r²SCAN predicts that MgSn [Amm2, orthorhombic] has a density of electronic states at ε_F of 0.42 per eV per atom. r²SCAN predicts that Ti2Mo2Ni [I4/mmm] has a density of electronic states at ε_F of 0.51 per eV per atom. r²SCAN gives Pd4As [P-421c] a density of electronic states at ε_F of 0.51 per eV per atom. r²SCAN predicts that Ca4PdPt2Ag [R-3m] has a density of electronic states at ε_F of 0.26 per eV per atom. r²SCAN predicts that MgPt5Au2 [I4/mmm] has a density of electronic states at ε_F of 0.89 per eV per atom. r²SCAN predicts that CaAg4Al [Cmmm, orthorhombic] has a density of electronic states at ε_F of 0.42 per eV per atom. r²SCAN predicts that Mg4Pt5Sn6 [R3m, rhombohedral] has a density of electronic states at ε_F of 0.38 per eV per atom. r²SCAN gives Ti4GaAlO2 [P-6m2, hexagonal] a density of electronic states at ε_F of 0.63 per eV per atom.